CB electrons in MgAgAs-type ErAuSn was studied in HSE06, where its maximum power factor divided by relaxation time at 300 K equals 15 ×10¹⁰ W/(m K² s), its maximum power factor divided by relaxation time at 600 K equals 37 ×10¹⁰ W/(m K² s) and its maximum power factor divided by relaxation time at 900 K equals 60 ×10¹⁰ W/(m K² s).

Within r2SCAN, YRh$_2$Sn$_4$ in #62 is found to have a Bader volume averaged over Y sites of 16.3 Å³, a Bader volume averaged over Rh sites of 21.3 Å³ and a Bader volume averaged over Sn sites of 21.9 Å³.

Within r²SCAN+rVV10, CmSeI in #59 is found to have an E$_{hull}$ of 26 meV per atom, a cohesive energy E$_c$ of 4.57 eV per atom, a ρ of 6.83 g/cm^3, a total magnetic moment of 0.00 μB per formula unit and an energy of formation including the spin-orbit interaction of -1.778 eV per atom.

Within r2SCAN, Sc8As4S3 in R-3m is found to have a net magnetization of 0.0 Bohr magnetons per atom.